AgK2As (space group Cmcm); r2SCAN + SOC; undoped carriers of each sign (900 K): 2e+16 per cm³
orthorhombic lanthanum chromite; r2SCAN+U; rms displacement at 298 K (La, a): 0.070 Å; rms displacement at 298 K (La, b): 0.067 Å; rms displacement at 298 K (La, c): 0.067 Å; rms displacement at 298 K (Cr, a): 0.053 Å; rms displacement at 298 K (Cr, b): 0.053 Å; rms displacement at 298 K (Cr, c): 0.052 Å
PdFe2Ba3O9 (space group P-3m1), evaluated at temperature T = 300 K; r2SCAN+U; cubic forces at classical thermal displacements percent of harmonic: 20; four phonon percent of heat carrying phonons scattering: 7; tunnelling percent of conductivity: 22
rock-salt erbium antimonide (space group Fm-3m); hybrid DFT (HSE06); undoped Seebeck coefficient with scattering by density of states (300 K): -2 μV/K; undoped Seebeck coefficient with scattering by density of states (600 K): -3 μV/K; undoped Seebeck coefficient with scattering by density of states (900 K): -4 μV/K
spinel manganese chromite; r2SCAN+U; electron density of states mass: 2.1 m_e; effective density of conduction states at 300 K: 7.4e+19 per cm³; distance to the next conduction band of its spin: 0.00 eV; distance to the conduction bottom of the other spin: 0.12 eV; hole mass: 1.7 m_e; hole density of states mass: 2.8 m_e
Ta2La3N5Se2 (space group I4/mmm); DFT (r2SCAN); elastic constant (C11): 272 GPa; elastic constant (C12): 140 GPa; elastic constant (C13): 63.5 GPa; elastic constant (C33): 142 GPa; elastic constant (C44): 58.9 GPa; elastic constant (C66): 129 GPa
SnMnCu2Te2S2 (space group C2); DFT (r2SCAN); net moment: 0.00 μB/atom
CuC3N3H4Cl (space group P-1); r2SCAN+rVV10; layer spacing in the crystal: 3.59 Å; shortest contact between layers: 2.55 Å
LiSbSeS (space group Cc); hybrid DFT (HSE06); theoretical least direct gap: 0.32 eV; theoretical band gap with spin-orbit coupling: 0.17 eV; theoretical least direct gap with spin-orbit coupling: 0.17 eV
corundum (alumina), Cl at the O position paired with Cl at the O position; DFT (r2SCAN) (remark: at or just beyond a band edge in HSE06); transition level above valence band (0/-1): 7.48 eV
Ba13Ta16O48 (space group P-6m2), neutral O vacancy, O-rich; DFT (r2SCAN); defect formation energy: 5.89 eV
ScNa2SbTe4 (space group P2/m); r2SCAN+rVV10; shear modulus: 22 GPa; Young's modulus: 55 GPa